First-principles data

## MoNi in P4/mmm, ε_biax = +1.6% in the (001) plane
MACE-MPA-0 (machine-learned potential) results
lowest optical phonon at the zone centre (negative if imaginary): 98.06 cm⁻¹

## NbMoAlC in P-6m2
DFT-PBEsol results
lowest optical phonon at the zone centre (negative if imaginary): 81.68 cm⁻¹
resistivity from phonons at 300 K (in the basal plane): 15.31 μΩ cm
resistivity from phonons at 300 K (along c): 59.79 μΩ cm
electron-phonon coupling constant λ: 0.350
electrons' mean free path at 300 K: 7.668 nm

## ScGaAl2N4 in P-42m, ε_biax = +2.4% in the (001) plane
DFT-PBEsol results
lowest optical phonon at the zone centre (negative if imaginary): 201.6 cm⁻¹

## Ru2CuAl in Fm-3m
PET-MAD-S 1.6 (machine-learned potential) results
lowest optical phonon at the zone centre (negative if imaginary): 138.8 cm⁻¹